Pd3Ag2Bi in Cmmm, in the Pd3Ag2Sn lattice by LDA => electronic DOS in a window of about ±0.2 eV centered on the Fermi energy 0.461 states/eV per atom
VZn8 in I4/mmm by r2SCAN => magnetic moment per atom 0.0 Bohr magnetons per atom
bixbyite diindium trioxide, defect pair of N at the O position and Ga at the In position by PBE0 (remark: the host may rearrange around Ga_In–N_O(+4)) => trap level Et − Ev (4+/3+) 1.10 eV
AgCuSn2S4 in Fmm2 by r2SCAN => electric field gradient (EFG) Vzz at tin nuclei 3.86 ×10²¹ V/m², EFG asymmetry parameter η at the Sn site 0.88
SrAuZn2Sn in Imm2 by r2SCAN => interband part of Im ε(ω) at a photon energy of 0.5 eV 34, interband part of Im ε(ω) at a photon energy of 0.75 eV 28, interband part of Im ε(ω) at a photon energy of 1 eV 19, interband part of Im ε(ω) at a photon energy of 1.25 eV 22, interband part of Im ε(ω) at a photon energy of 1.5 eV 23, interband part of Im ε(ω) at a photon energy of 2 eV 22
Lu2Pt in Pnma by r2SCAN => real permittivity ε′ at 633 nm 3.6, optical dielectric constant (imaginary part, 633 nm) 18
wurtzite indium monoantimonide in P63mc, Sb on the In site, optimal growth conditions for forming the defect by r2SCAN+rVV10 with HSE06 band edges => defect formation energy of the +2 charge state for EF at the valence band edge 0.95 eV, defect formation energy of the +1 charge state for EF at the valence band edge 1.02 eV, defect formation energy of the 0 charge state for EF at the valence band edge 1.37 eV, defect formation energy of the -1 charge state for EF at the valence band edge 2.58 eV
Rb2AgGdF6 in Fm-3m by r2SCAN => energy above hull (E_hull) 73 meV per atom, cohesive energy per atom 4.49 eV/atom, ρ_calc 4.71 g cm⁻³
SrNiIrAs2 in I-4m2 by r2SCAN => absolute value of the nuclear quadrupole coupling constant of nickel 11.3 MHz, highest nuclear quadrupole resonance frequency of nickel 5.66 MHz, EFG asymmetry parameter η at the As site 0.98, absolute value of the nuclear quadrupole coupling constant of arsenic 7.25 MHz, highest nuclear quadrupole resonance frequency of arsenic 4.17 MHz
Y2CuSn4 in Amm2 by r2SCAN => Sn 5p orbital occupancy per atom 2.8, occupied Sn 5p band centre relative to EF -3.01 eV
Cu2CrO5 in C2/m by r2SCAN+U => B0 71 GPa
BaTl2 in P63/mmc by r2SCAN => volume per atom 35 Å3/atom
Ag7Cu in C2/m by PBEsol (remark: without LO-TO splitting) => highest phonon wavenumber at q = 0 (without LO–TO splitting) 190 cm^-1
In2Al3PAs4 in I-4m2 by LDA => reciprocal of the direction-averaged inverse hole effective mass 0.168 m₀, isotropic shear modulus μ (Hill approximation) 36.76 GPa, polycrystalline Young's modulus (Hill) 93.99 GPa, elastic modulus C11 128.5 GPa, elastic modulus C12 31.37 GPa
Hg0.3125Zn0.1875Cd0.5Te/CdTe0.9375S0.0625 heterostructure, (110) orientation, at the in-plane lattice constant of Cd0.3125Mg0.6875Te by HSE06 with spin–orbit coupling => band offset CBM(CdS0.0625Te0.9375) − CBM(Hg0.3125Zn0.1875Cd0.5Te) 0.213 eV, band offset VBM(Hg0.3125Zn0.1875Cd0.5Te) − VBM(CdS0.0625Te0.9375) 0.193 eV, calculated Eg(Hg0.3125Zn0.1875Cd0.5Te) 0.789 eV, calculated Eg(CdS0.0625Te0.9375) 1.195 eV
K2NpBr2Cl4 in C2/m by r2SCAN+rVV10 => magnetic moment per atom 0.3 Bohr magnetons per atom
BeW2CN2 in R3m by r2SCAN => formation energy -0.5 eV/atom
C28H30N4O2S2 in P-1 by r2SCAN+rVV10 shifted to the HSE06 gap => RI at 589 nm (vibration direction 32° from b) 0.30, refractive index at 589 nm in a direction 25° from the a axis 1.63, n(589 nm) at 27° from c 2.29
Sc3PdAuIn3 in P-6 by r2SCAN => electronic density of states N(EF) with SO coupling 0.57 per eV per atom
LiZrGe in P4/nmm by r2SCAN+D4 => modulus of elasticity in shear 56 GPa, Young's modulus 138 GPa
MgVO3 in P-1 by r2SCAN => formation energy -2.8 eV/atom
HgGa4As4Se in Imm2, temperature: 600, bands: hse06, carriers: electrons, doping: 19 by AMSET without the carriers' screening of phonons (r2SCAN's bands fitted to HSE06's, with spin-orbit coupling) => relative contribution of polar optical phonons to electron scattering in the pure crystal at 600 K 94 %, inverse electron lifetime due to polar phonons in the impurity-free crystal at 600 K 21.8 per ps, AMSET thermopower at n = 10¹⁹ cm⁻³ and T = 600 K -92 uV/K
ScHfRhZn in P4mm by PBEsol => resistivity ρ at 300 K 49 uOhm cm
GaP(100)/W interface by r2SCAN with HSE06 band edges (remark: this method failed a lab check: a barrier's change between two contacts on one III–V crystal; this method failed a lab check: a barrier's change between two nitrides or other such compounds on Si or Ge) => n-type barrier height 1.04 eV, p-type barrier height 1.19 eV